[r2SCAN+rVV10] CdZnTeSe [Cc, monoclinic]: E_above_hull = 35 meV atom⁻¹, cohesion energy = 2.69 eV/atom, density ρ = 5.69 g/cm3, heat of formation with spin-orbit effects included = -0.632 eV/atom
[r2SCAN+rVV10] NaSn4Se5 [I4/m, tetragonal]: magnetization M = 0.00 μ_B/atom
[r2SCAN] Y5ZnSe4 [I4/m, tetragonal]: density ρ = 5.64 g/cm3, energy relative to the most stable decomposition products = 0 meV atom⁻¹, cohesion energy = 4.95 eV/atom, DOS at E_F = 0.30 per eV per atom
[HSE06] FePt2Au [R-3m, rhombohedral] (remark: doubtful: the run may have ended in a false, metastable or unconverged electronic or spin state): density of electronic states g(E) within roughly 0.2 eV on either side of the Fermi level = 0.459 states/eV per atom, spin polarization near the Fermi level = -41.44 %, largest on-site spin moment = 3.519 μB
[r2SCAN] EuMg2Cu9 [P63/mmc]: formation enthalpy = -0.13 eV/atom
[r2SCAN] RuCuZn [P4/nmm, tetragonal]: 11 component of the elastic stiffness tensor in Voigt notation = 320 GPa, 12 component of the elastic stiffness tensor in Voigt notation = 93.2 GPa, 13 component of the elastic stiffness tensor in Voigt notation = 160 GPa, 33 component of the elastic stiffness tensor in Voigt notation = 166 GPa, 44 component of the elastic stiffness tensor in Voigt notation = 117 GPa, 66 component of the elastic stiffness tensor in Voigt notation = 98.1 GPa
[r2SCAN+rVV10] a-Hf0.82Si0.18O2 (remark: a learned potential made the glass): average Born dynamical charge of hafnium = 4.91 e, average Born dynamical charge of oxygen = -2.34 e, average Born dynamical charge of silicon = 3.57 e
[HSE06 + SOC] Cu2CdSnTe3Se [Cm, monoclinic]: S_undoped(300 K) = -333 μV/K, S_undoped(600 K) = -208 μV/K, S_undoped(900 K) = -144 μV/K
[r2SCAN] W2Si [Fddd]: volume per atom = 14.4 A^3/atom
[r2SCAN+U] NiMnIn2O6 [P21/c, monoclinic], (0 1 0) surface, outermost layer O, subsurface O and InO, from the bulk band edges: surface electron affinity χ = 4.73 eV
[r2SCAN+D4] NbGaSi [Cmcm]: magnetization M = 0.00 μ_B/atom
[r2SCAN+U] NiTi2O5 [Cmcm], (001) surface, ending in half a plane of NiO over O, from the bulk band edges: surface ionization energy = 5.95 eV
[r2SCAN+rVV10] Na2AgUSe4 [P2/m, monoclinic]: ρλ along the worst axis = 544 ×10⁻¹⁶ Ω m²
[r2SCAN] LaPt2As2 [I4/mmm, tetragonal]: number of electrons in occupied 4s states per As atom = 1.6, occupied As 4s band centre relative to E_F = -11.62 eV, number of electrons in occupied 4p states per As atom = 3.4, occupied As 4p band centre relative to E_F = -4.41 eV
[r2SCAN] La4PrN5 [Immm, orthorhombic]: hole eff. mass (b direction) = 0.37 m0, effective mass of holes in the a direction = 1.2 m0, hole effective mass along the c axis = 1.4 m0
[r2SCAN+rVV10] Cs2GeCl4 [I4/mmm, tetragonal]: electron DOS effective mass = 0.99 m0, conduction band effective density of states N_c at 300 K = 2.5e+19 cm^-3, energy distance from the lowest conduction band to the next = 0.00 eV, hole effective mass = 0.22 m0, m*_DOS,h = 0.77 m0, effective density of states at the valence band edge at 300 K = 1.7e+19 cm^-3
[r2SCAN] FeRuRh3 [P21/m, monoclinic]: Drude plasma energy ħΩ_p = 3.21 eV, rms band velocity at the Fermi level = 2.41 ×10⁵ m/s, ρλ = 12.7 ×10⁻¹⁶ Ω m², minimum plasma energy ħω_p = 2.74 eV, largest intraband plasma frequency = 3.47 eV, ρλ along the most favorable axis = 10.6 ×10⁻¹⁶ Ω m²
[r2SCAN] Sr2AuAl [P21/m]: average net Bader charge per Sr atom = 1.30 e, average net Bader charge per Au atom = -2.31 e, average net Bader charge per Al atom = -0.28 e
[r2SCAN+rVV10 and r2SCAN] BaCa2S3 [P-3m1, trigonal]: average LO phonon energy = 39 meV
[r2SCAN] Sc12Co6Al [Im-3, cubic]: mean Sc Bader volume = 13.9 Å³, mean Co Bader volume = 24.0 Å³, mean Al Bader volume = 39.7 Å³
[r2SCAN+U] Mg14CoMnO16 [P4/mmm, tetragonal]: average net Bader charge per Mg atom = 1.74 e, average net Bader charge per Co atom = 1.32 e, average net Bader charge per Mn atom = 1.46 e, average net Bader charge per O atom = -1.70 e
[BEEF-vdW] Ti4Co [I4/m, tetragonal], (1 0 0) surface, 7.0 Å film (remark: doubtful: it includes the strain energy of another functional's geometry): E_surf = 2.09 J m-2
[r2SCAN with HSE06 band edges] Pb4O(BO3)(PO4) [P21/c, monoclinic], H in an interstitial position (H_i): charge-state transition level (1+/1-) referenced to the VBM = 2.55 eV, charge-state transition level (1+/1-) under the CBM = 1.36 eV
[r2SCAN+rVV10] samarium tritelluride [Cmcm, orthorhombic]: λ_dip (reflectance) = 480 nm, reflectivity at the bottom of the spectral dip = 27 %